formula & symmetry & system & functional & ratio of upper to lower edge frequency of the lowest phonon band gap (PBEsol, 1 if no gap) & PBEsol zero-point energy [meV per atom] & S$_{vib}$ (298 K, PBEsol) [J/(mol K)] & mean vibration frequency ⟨ω⟩ of germanium atoms with the PBEsol functional [cm⁻¹] & germanium mean force constant ⟨F⟩ calculated with PBEsol [N/m] & 1D u$_{rms}$ (Ge, 0 K, PBEsol) [angstrom] \\
\hline
ScGe & Cmcm & element: Ge & PBEsol, harmonic & 1 & 35.1 & 59.2 & 166 & 131 & 0.040 \\